DFT results

K₂CeMgTe₄ (#10) by r2SCAN+rVV10 -> calculated min. direct gap 0.66 eV, calculated band gap with SOC 0.49 eV
LiPSeS₂ (#12) by hybrid DFT (HSE06) -> calculated min. direct gap 2.59 eV, calculated band gap with SOC 2.35 eV
C₁₄H₁₂N₂NiO₄ (#14) by hybrid DFT (HSE06) -> calculated min. direct gap 3.23 eV, calculated band gap with SOC 3.22 eV
CuAlGeS4 (I-4) by hybrid DFT (HSE06) -> calculated min. direct gap 3.17 eV
C₄H₁₄CdCl₄N₂ (#14) by hybrid DFT (HSE06) -> calculated min. direct gap 4.93 eV, calculated band gap with SOC 4.88 eV
C₁₄H₁₂F₂MgO₆ (#14) by hybrid DFT (HSE06) -> calculated min. direct gap 4.85 eV, calculated band gap with SOC 4.85 eV
C₁₀H₁₂CoN₆O₆ (#15) by hybrid DFT (HSE06) -> calculated min. direct gap 3.15 eV
Tl₂PaU₂S₆ (#12) by hybrid DFT (HSE06) -> calculated min. direct gap 1.10 eV
Ag₂CuIBr₂ (#36) by hybrid DFT (HSE06) -> calculated min. direct gap 2.23 eV, calculated band gap with SOC 2.10 eV, calculated Eg^dir (with SOC) 2.10 eV
MgZn₄Se₅ (#82) by hybrid DFT (HSE06) -> calculated min. direct gap 2.58 eV, density ρ 4.75 g/cc, formation energy with respect to competing phases 8 meV per atom
SrH(OH) (#129) by hybrid DFT (HSE06) -> calculated min. direct gap 4.25 eV, density ρ 3.82 g/cc, formation energy with respect to competing phases 6 meV per atom
C₁₅H₂₄N₂O₄ (#1) by hybrid DFT (HSE06) -> calculated min. direct gap 5.27 eV, calculated band gap with SOC 5.13 eV
RaGaAlO₄ (#150) by hybrid DFT (HSE06) -> calculated min. direct gap 5.00 eV, calculated band gap with SOC 4.90 eV, calculated Eg^dir (with SOC) 4.97 eV
Be₂SeS (#122) by hybrid DFT (HSE06) -> calculated min. direct gap 3.69 eV
Na₂CeVF₈ (#10) by hybrid DFT (HSE06) -> calculated min. direct gap 2.87 eV
AgZnGaTe₃ (#81) by hybrid DFT (HSE06) -> calculated min. direct gap 1.20 eV, calculated band gap with SOC 0.96 eV
Y₃Si₅ON₉ (#57) by hybrid DFT (HSE06) -> calculated min. direct gap 4.32 eV
CsP₂AtO₈ (#12) by DFT (r2SCAN) -> calculated min. direct gap 3.73 eV, calculated band gap with SOC 2.16 eV, calculated Eg^dir (with SOC) 2.21 eV
BiGa₂OF₇ (#44) by hybrid DFT (HSE06) -> calculated min. direct gap 6.02 eV, calculated band gap with SOC 5.26 eV, calculated Eg^dir (with SOC) 5.38 eV
AgInZrF₈ (#2) by hybrid DFT (HSE06) -> calculated min. direct gap 4.51 eV, calculated band gap with SOC 4.35 eV, density ρ 5.33 g/cc, formation energy with respect to competing phases 23 meV per atom
CaBiIrO6 (P-31c) by hybrid DFT (HSE06) -> calculated min. direct gap 0.19 eV
NaSr₄SnSe₄ (#81) by hybrid DFT (HSE06) -> calculated min. direct gap 1.16 eV, calculated band gap with SOC 0.81 eV
Na₂HoTmS₄ (#10) by hybrid DFT (HSE06) (remark: 4f levels left out) -> calculated min. direct gap 3.24 eV
NiTiF₆ (#225) by hybrid DFT (HSE06) -> calculated min. direct gap 5.19 eV